Calculations on RhAsSe (No. 198) (300 K) with r2SCAN meta-GGA yield a heat-carrier mean free path (median) of 68 nm, a v_median of heat-carrying phonons of 2.8 km/s and a median heat-carrier lifetime of 25 ps.
Calculations on C16H11CdIN2O (P-1) with r2SCAN+rVV10 shifted to the HSE06 gap yield a calculated absorption onset relative to the band gap of 0.02 eV, an E_onset (direct absorption, α = 10/μm) of 2.46 eV, an absorption coefficient at 589 nm from direct transitions of 0.00 per μm and an ideal solar conversion efficiency of a 0.5 micron thick PV cell without phonon-assisted absorption of 11.8 %.
With r2SCAN meta-GGA, we obtain for V2FePtN (No. 123) a Bader partial charge averaged over V sites of 1.32 e, a Bader partial charge averaged over Fe sites of 0.73 e, a Bader partial charge averaged over Pt sites of -1.64 e and a Bader partial charge averaged over N sites of -1.72 e.
Calculations on AuGeAs (No. 5) with G0W0@r2SCAN (with r2SCAN's spin-orbit coupling added) yield a calculated smallest direct gap from G0W0 with spin-orbit coupling of 0.77 eV and a calculated Eg,dir − Eg (G0W0+SOC) of 0.28 eV.
Calculations on Rb4CdP2 (No. 166) with DSH yield a calculated direct band gap of 1.969 eV.
With r2SCAN + spin-orbit coupling, we obtain for CaZnSn (No. 186) (remark: The undoped crystal's own electrons and holes change the coefficient by 10 μV/K or more up to 10²⁰ per cm³ at 300 K, up to 10²⁰ at 600 K and up to 10²⁰ at 900 K, and the second set's often at heavier doping and lower temperature too. Those values, of which some even have their sign reversed, hang on the overlap, and on giving electrons and holes the same relaxation time. r2SCAN can close a real gap) a relaxation-time-normalized electrical conductivity of the undoped crystal at 300 K of 54 ×10¹⁸ per Ω m s, a relaxation-time-normalized electrical conductivity of the undoped crystal at 600 K of 56 ×10¹⁸ per Ω m s and a relaxation-time-normalized electrical conductivity of the undoped crystal at 900 K of 60 ×10¹⁸ per Ω m s.
Calculations on MgZrIrPd (No. 216) with r2SCAN meta-GGA yield a Bader partial charge averaged over Mg sites of 1.60 e, a Bader partial charge averaged over Zr sites of 1.74 e, a Bader partial charge averaged over Ir sites of -2.13 e and a Bader partial charge averaged over Pd sites of -1.21 e.
With r2SCAN meta-GGA, we obtain for La2S3 (P21/m) a modulus of elasticity in shear of 24 GPa and a Young's modulus of 64 GPa.
In experiments on RbAuBr4 (phase not stated), the refractive index is 2.16 (at 589 nm, greatest principal value). With r2SCAN+rVV10 shifted to the HSE06 gap, we obtain for RbAuBr4 (P21/c) a n(0) of 2.15, an optical permittivity ε_opt of 4.61, a n at 589 nm of 2.43, a birefringence Δn at long wavelengths of 0.259, a birefringence Δn at 589 nm of 0.362 and an E_onset (direct absorption, α = 1/μm) of 2.56 eV.
With r2SCAN meta-GGA, we obtain for SnO2 (No. 60) (300 K) a force from third-order IFCs as % of that from second-order IFCs at classical thermal displacements of 13, a percentage contribution of four-phonon processes to the scattering of heat-carrying phonons of 2 and a percentage contribution of tunneling to thermal conductivity of 3.
With HSE06 hybrid DFT, we obtain for Co_Cu in AuCu I (1-in-16 replacement) (remark: doubtful) a spin polarization near EF of -7.53 %.
Calculations on NbZrCN (R3m) with r2SCAN meta-GGA yield a ρλ perpendicular to the c-axis of 8.000 10⁻¹⁶ Ω m² and a c-axis resistivity–mean free path product of 14.20 10⁻¹⁶ Ω m².
Calculations on Sr2CaGa4 (No. 71) with r2SCAN meta-GGA yield an imaginary part of the dielectric constant due to interband transitions at 3 eV of 10 and an imaginary part of the dielectric constant due to interband transitions at 5 eV of 5.6.
With r2SCAN meta-GGA, we obtain for NaBa2Cu3O6 (Fmmm) a Bader partial charge averaged over Na sites of 0.86 e, a Bader partial charge averaged over Ba sites of 1.60 e, a Bader partial charge averaged over Cu sites of 1.01 e and a Bader partial charge averaged over O sites of -1.18 e.
With HSE06 + spin-orbit coupling, we obtain for holes in AgZn2AlS4 (I-42m) a maximum PF/τ at 300 K of 27 ×10¹⁰ W/(m K² s), a maximum PF/τ at 600 K of 46 ×10¹⁰ W/(m K² s) and a maximum PF/τ at 900 K of 55 ×10¹⁰ W/(m K² s).
With r2SCAN meta-GGA, we obtain for ZrSnTe4 (No. 36) a mass per unit volume of 5.92 g cm⁻³, an energy above the convex hull of competing phases of -7 meV atom⁻¹ and a cohesive energy Ec of 3.65 eV per atom.